Computed values

crystal & symmetry & system & functional & remark & result \\
\hline
rhombohedral Ba2 C6 Ca1 N6 O6 & R-3 & point defect Li_Ca & r²SCAN with HSE06 band edges & further charges may be stable & transition level ε(0/1-) measured from the VBM 1.15 eV; transition level ε(0/1-) measured down from the CBM 4.88 eV \\
monoclinic Ge1 In1 La1 S4 & P21 & point defect Fe_Ge & r²SCAN+rVV10 with HSE06 band edges & - & transition level ε(1+/0) measured from the VBM 0.32 eV; transition level ε(1+/0) measured down from the CBM 1.85 eV; transition level ε(0/1-) measured from the VBM 0.42 eV; transition level ε(0/1-) measured down from the CBM 1.75 eV; transition level ε(1-/2-) measured from the VBM 1.55 eV; transition level ε(1-/2-) measured down from the CBM 0.62 eV \\
tetragonal Cu2 La2 O2 S1 Te1 & P4mm & point defect N_Te & HSE06 & - & transition level ε(0/1-) measured from the VBM 0.25 eV; transition level ε(0/1-) measured down from the CBM 2.05 eV \\
orthorhombic Ba1 Ca2 S4 Zn1 & Cmcm & point defect V_S, on the 4a site, fractional coordinates 0, 0, 0 & r²SCAN with HSE06 band edges & further charges may be stable; The perfect crystal gains by a distortion that a defect or a carrier set off in another calculation, so it is probably unstable at 0 K, and these numbers are for the undistorted form & transition level ε(2+/1+) measured from the VBM 2.18 eV; transition level ε(2+/1+) measured down from the CBM 0.87 eV \\
hexagonal Ag1 Al2 Cu1 O4 & P-6m2 & point defect Mg_Cu & HSE06 & - & transition level ε(1+/0) measured from the VBM 2.22 eV; transition level ε(1+/0) measured down from the CBM 0.12 eV \\
rhombohedral Mo1 O12 Y6 & R-3 & point defect Mo_i & r²SCAN with HSE06 band edges & further charges may be stable & transition level ε(3+/2+) measured from the VBM 3.29 eV; transition level ε(3+/2+) measured down from the CBM 0.35 eV \\
β-Ga2O3 & - & point defect S_O & r2SCAN & S_O(+4) may not be converged; the host may rearrange around S_O(+4) & transition level ε(4+/2+) measured from the VBM 0.25 eV \\
monoclinic Hg1 S2 Zn1 & Cm & point defect Al_Zn, on the 2a site, fractional coordinates 0.49, 0, 0.48 & r²SCAN with HSE06 band edges & - & transition level ε(1+/0) measured from the VBM 1.51 eV; transition level ε(1+/0) measured down from the CBM 0.01 eV \\
hexagonal Al1 La3 Mg1 S7 & P63 & point defect H_i & r²SCAN with HSE06 band edges & further charges may be stable & transition level ε(1+/1-) measured from the VBM 1.93 eV; transition level ε(1+/1-) measured down from the CBM 1.44 eV \\
hexagonal H1 La1 Po1 & P-6m2 & point defect Ca_La & HSE06 & - & transition level ε(1+/1-) measured from the VBM 0.96 eV; transition level ε(1+/1-) measured down from the CBM 1.28 eV \\
C20H44Li2N4 & P-1 & N vacancy & DD-RSH-CAM & further charges may be stable & transition level ε(1+/0) measured from the VBM 4.36 eV; transition level ε(1+/0) measured down from the CBM 2.22 eV; transition level ε(0/1-) measured from the VBM 4.45 eV; transition level ε(0/1-) measured down from the CBM 2.13 eV \\
monoclinic Cu2 Hg1 S2 Si1 Te2 & C2 & point defect P_Si & r²SCAN with HSE06 band edges & further charges may be stable & transition level ε(1+/1-) measured from the VBM 0.95 eV; transition level ε(1+/1-) measured down from the CBM 0.06 eV \\